Computed values

According to r2SCAN with HSE06 band edges, the Ca5Au2–Si(110) interface (remark: this method failed its lab check) has an n-type SBH of 0.49 eV and a p-type SBH of 0.63 eV.

According to r²SCAN, monoclinic Ca3Cu2Si4O14 (space group C2/c) has a net magnetization of 0.00 μ_B/atom.

According to r2SCAN+rVV10, orthorhombic AgPbF3 (space group Pnma) has a calculated Eg of 2.83 eV.

At the r²SCAN level, tetragonal RuAl8 (space group I4/mmm) shows an atomic volume of 15.2 Å³ per atom.

At the GGA-PBEsol level, Pt7Cu5 (space group C2/m) shows a density of states within about 0.4 eV of the Fermi energy of 0.908 states/eV per atom, a Hill shear modulus of 68.34 GPa, an isotropic Young's modulus in the Voigt–Reuss–Hill (VRH) scheme of 186.9 GPa, a ν_VRH of 0.368, a longitudinal sound velocity vl (polycrystalline) of 4.381 km s⁻¹ and a transverse sound velocity vt of the polycrystalline aggregate of 2.003 km s⁻¹.

At the r²SCAN level, orthorhombic Sc2MgAl5 (space group Amm2) shows a bulk elastic modulus of 82 GPa.

At the r2SCAN with HSE06 band edges level, Mg on Li's site in Li3BS3 (space group Pnma) (site 4c at 0.0 0.25 0.05) (remark: further charges may be stable) shows a N_unpaired (q = +1) of 0.00 and a N_unpaired (q = 0) of 1.

According to r²SCAN, orthorhombic Ba4AlIr2O10 (space group Cmc21) has an E_hull of 20 meV atom⁻¹, a cohesive energy per atom of 5.51 eV per atom, a D_calc of 7.51 g/cm3 and a formation energy per atom including spin-orbit coupling of -2.326 eV per atom.

According to r2SCAN+rVV10, triclinic C6H8N6O4 (space group P-1) has an E_hull of 275 meV atom⁻¹, a cohesive energy per atom of 4.68 eV per atom and a D_calc of 1.79 g/cm3.

According to rVV10, hexagonal LaFBr2 (space group P63/mmc) (+0.75% strain applied along the [11-20] axis) has a strain energy of 0.322 meV atom⁻¹ and an axial stress under uniaxial loading (tensile positive) of 0.510 GPa.

According to r2SCAN+rVV10, SnBi3 (space group Pmm2) has a calculated Eg of 0.00 eV.

According to BEEF-vdW, a (101) slab of cubic Ti6CSb2 (space group Fm-3m) (t_film = 9.6 Å) has an electron work function of 4.14 eV.